Calculated properties

Compound  Space group  Case  Functional  Remark  Result
P63mc ZnO(11-20) on P21/m HfS3(001)  -  -  r²SCAN+rVV10  -  work of separation 0.392 J/m²; shortest distance across 2.68 Å; interface dipole 0.821 eV
LaAg2HgSi  I4mm  -  HSE  -  lowest optical phonon at the zone centre (negative if imaginary) 56.79 cm⁻¹
amorphous SiO2  -  H replacing O (HO), site average  HSE  this method missed its lab check; a learned potential made the glass; HSE06 spreads holes too much in silica; only 1 of 6 sites gave a value  vertical level above valence band (charge +1 to 0) 6.15 eV; vertical level below conduction band (charge +1 to 0) 1.42 eV
spinel Sn2GeN4  -  -  r²SCAN  -  least Grüneisen parameter of a zone-centre line above 50 cm⁻¹ 0.54; highest zone-centre line's Grüneisen parameter 1.81; highest zone-centre line's slope with pressure 6.60 cm⁻¹ per GPa; highest vibration at Γ, without the longitudinal shift 741 cm⁻¹; highest Raman-active line's slope with pressure 6.60 cm⁻¹ per GPa; bulk modulus under hydrostatic pressure 203 GPa
Zr6IrSb2  P-62m  -  r²SCAN  -  formation energy -0.80 eV/atom
Ir2Zn11  I-43m  -  r²SCAN  -  absorption of a small sphere in water (400 to 700 nm) 11 μm²/μm³; absorption of a small sphere in water (700 to 1350 nm) 5.8 μm²/μm³
anti-K2NiF4-type Ca4Bi2O  -  S replacing O (SO), substituted fraction x = 1/5  HSE  -  calculated widest gap near the Fermi level 1.482 eV; calculated gap between filled and empty levels 1.482 eV
Ir5Sn7  I4mm  Sb replacing Sn (SbSn) (site 2 of 3), substituted fraction x = 1/21  GGA-PBEsol  -  substitution energy 0.08 eV